Computed values

* SrY₂In₂ in P4/mbm: r²SCAN formation energy -0.45 eV per atom
* TiNb₆Au in Amm2: r²SCAN formation energy -0.10 eV per atom
* BaCu₂InSe₂S₂ in Fmm2: N12 formation energy -0.65 eV per atom
* InGa5Al2O12 in P1: GGA-PBEsol formation energy -2.14 eV per atom
* Ca2CdTeO6 in Fm-3m: mBEEF formation energy -2.03 eV per atom
* AlGa3P2Bi2 in C2: HSE formation energy -0.25 eV per atom
* PdPtTe10 in P-1: r²SCAN formation energy -0.13 eV per atom
* Y₆As₃P₂S in C2/m: r²SCAN formation energy -1.95 eV per atom
* BaPbF₄ in P4/mmm: LDA (remark: doubtful: it includes the strain energy of another functional's geometry) formation energy -3.33 eV per atom
* Cs2KNpF6 in R-3m: r2SCAN+U formation energy -3.40 eV per atom
* CsBaBiCl₆ in P-31c: r2SCAN+rVV10 formation energy -2.04 eV per atom
* L12 HfRh₃: r2SCAN+rVV10 formation energy -0.78 eV per atom
* RbInTe2 in I4/mcm: r²SCAN formation energy -0.91 eV per atom
* B1 rubidium fluoride: revPBE+D3 formation energy -2.72 eV per atom [experimental value: formation enthalpy = -131.8 kcal/mol (298 K)]
* Sn4Ge4Se5Te3 in Pm, sheet, 1 layer: LDA (remark: doubtful: it includes the strain energy of another functional's geometry) formation energy -0.18 eV per atom
* Au2CdGeSe2Te2 in Fmm2: r²SCAN formation energy -0.17 eV per atom
* PtAg3 in Pm-3m: PET-OMat-S (machine-learned potential) formation energy -0.01 eV per atom
* half-Heusler TiPtSn in F-43m: MS2 formation energy -0.83 eV per atom
* YPd₄As₂ in P4₂/mnm: r²SCAN formation energy -0.78 eV per atom
* RuSeS in P2₁3: r²SCAN formation energy -0.59 eV per atom
* Sr3NiO5 in P-1: r2SCAN+U formation energy -2.37 eV per atom
* Cu₂SnSTe₂ in Cmc2₁: HSE formation energy -0.27 eV per atom
* cobalt monoboride in Pnma: LDA formation energy -0.52 eV per atom
* Ni₄Si in Cmmm: GGA-PBEsol formation energy -0.22 eV per atom
* BaBiLiSSe₂ in Cmcm: r²SCAN formation energy -1.40 eV per atom
* Ag2WSe4 in I-42m: r2SCAN+rVV10 formation energy -0.23 eV per atom
* Sc₂Ti₄Al₃N₃ in C2/c: r²SCAN formation energy -1.30 eV per atom
* brownmillerite-type Sr₂MnAlO₅: r2SCAN+U formation energy -2.98 eV per atom
* Cs₃RbNa₂As₂ in P3m1: SG4 formation energy -0.27 eV per atom
* PtCd3 in C2/m: r²SCAN formation energy -0.19 eV per atom
* Y₃N₂ in P-3m1: r2SCAN+SOC formation energy -1.56 eV per atom
* Sr2PtGa4Sn2 in I4/mmm: r²SCAN formation energy -0.51 eV per atom